1. tetragonal Ba2TmO3Cl (P4/nmm, no. 129): r2SCAN electron DOS mass m_de 0.77 m₀, N_c at 300 K 1.7e+19 cm⁻³, splitting between the lowest and second-lowest conduction bands 0.59 eV
2. monoclinic Cs3SiTe3 (C2/m, no. 12): r2SCAN+rVV10 electron DOS mass m_de 0.97 m₀, N_c at 300 K 2.4e+19 cm⁻³, splitting between the lowest and second-lowest conduction bands 0.45 eV, hole mass 1.1 m₀, density-of-states mass m_d* for holes 0.99 m₀, effective DOS N_v (T = 300 K) 2.5e+19 cm⁻³